tetragonal Na3TaS4 (sodium tetrathiotantalate) (I-42m, #121), Mg(Na) (site 1 of 2), on 1 of 15 sublattice sites by DFT-r2SCAN => total magnetization of the cell 0.999 Bohr magnetons, largest atomic spin magnetic moment 0.131 Bohr magnetons
trigonal NaFeAlH6 (P312, #149), neutral V(Fe), 72 atoms per supercell by DFT-PBEsol => total magnetization of the cell 2 Bohr magnetons, largest atomic spin magnetic moment 0.273 Bohr magnetons
Zr2TiS3Se3, Ta(Zr) (next to 3 S and 3 Se) in a sheet, on 1 of 6 sublattice sites by DFT-PBEsol (remark: doubtful) => total magnetization of the cell 0.496 Bohr magnetons, largest atomic spin magnetic moment 0.065 Bohr magnetons
orthorhombic Sc2S3 (scandium(III) sulfide) (Fddd, #70), Sn(S) (site 1 of 2), on 1 of 24 sublattice sites by r2SCAN+D3(BJ)-ATM => total magnetization of the cell 1.94 Bohr magnetons, largest atomic spin magnetic moment 0.498 Bohr magnetons
orthorhombic Sr2Mn2O5 (Pbam, #55), Ti(Mn), on 1 of 8 sublattice sites by r2SCAN+rVV10 (remark: not the ground state) => total magnetization of the cell 29 Bohr magnetons, largest atomic spin magnetic moment 3.640 Bohr magnetons
Hg2TeBr3 (P21/c), In substituting for Hg (4-fold site), 6.25% In by rVV10 => total magnetization of the cell 1 Bohr magnetons, largest atomic spin magnetic moment 0.232 Bohr magnetons
orthorhombic BaZrO3 (barium zirconate) (Imma, #74), Bi(Zr), on 1 of 8 sublattice sites by OFR2 (remark: doubtful: the moment doesn't fit the electron count, so bands are partly filled on this k-mesh) => total magnetization of the cell 0.757 Bohr magnetons, largest atomic spin magnetic moment 0.163 Bohr magnetons
Ruddlesden-Popper barium orthostannate (I4/mmm, #139), Ge(O) (next to 1 Sn), on 1 of 20 sublattice sites by DFT-r2SCAN => total magnetization of the cell 2 Bohr magnetons, largest atomic spin magnetic moment 0.721 Bohr magnetons